First-principles data

Q: What does rev-vdW-DF2 give for SbB₂NAs₂ (#44) (at 3 GPa)?
A: The density of states N(E) averaged over approximately E_F ± 0.2 eV is 0.250 states/eV per atom.

Task: estimate the BEEF-vdW result for Hf4FeCuP2 (Pm) (+2% uniaxial strain along [001]).
Answer: density of states N(E) averaged over approximately E_F ± 0.2 eV 0.620 states/eV per atom

Q: What does PBEsol+SOC give for CeIrCoO₆ (#149) (remark: doubtful)?
A: The density of states N(E) averaged over approximately E_F ± 0.2 eV is 0.796 states/eV per atom, the maximum site-projected spin moment is 0.331 Bohr magnetons and the largest single-atom μ_orb (magnitude) is 0.084 Bohr magnetons.

Q: What does DFT-r2SCAN give for the HfPt₂Si₂(100) surface (#139) (7.9 Å film)?
A: The density of states N(E) averaged over approximately E_F ± 0.2 eV is 0.428 states/eV per atom.